First-principles data

Ti3RuRh2SiP2 (space group Amm2) / r2SCAN+rVV10 / net magnetization: 0.00 Bohr magnetons per atom
LaMnN2 (space group P1) / r2SCAN / net magnetization: 0.00 Bohr magnetons per atom
CeGdNi₂As₂ (space group P3̄m1) / r2SCAN / net magnetization: 1.36 Bohr magnetons per atom
Ti4Ni2O (space group Fd-3m) / r2SCAN / net magnetization: 0.44 Bohr magnetons per atom